r2SCAN+rVV10 and r2SCAN gives monoclinic CdSbP (C2) a phonon frequency ω of the mode with the highest Raman intensity of 170 cm^-1, a strongest Raman peak area as % of total spectral area of 65, a scattering efficiency of the strongest Raman line of 310000 ×10⁻⁹ per cm per sr, a total Raman scattering efficiency of 480000 ×10⁻⁹ per cm per sr and a ⟨ε_∞⟩ of 15.68.
DFT (r2SCAN) predicts that trigonal Ti5V7 intermetallic (P-3m1) has a d(log moment)/d(log volume) of 5.11.
DFT (r2SCAN) predicts that tetragonal IrAuSn4 intermetallic (P4/mmm) has a lattice constant a of 4.595 angstrom, a unit-cell edge length c of 6.583 angstrom, a density of 10.32 g cm⁻³, a mean distance to the closest neighbouring atom of 2.796 angstrom and an average distance from Au to its 8 nearest neighbors of 2.873 angstrom.
r2SCAN+U gives monoclinic cobalt iron fluoride CoFeF4 (P2_1/c) a square root of the per-axis mean-square displacement (MSD) of Co at 0 K of 0.041 angstrom, a square root of the per-axis mean-square displacement (MSD) of Fe at 0 K of 0.043 angstrom and a square root of the per-axis mean-square displacement (MSD) of F at 0 K of 0.064 angstrom.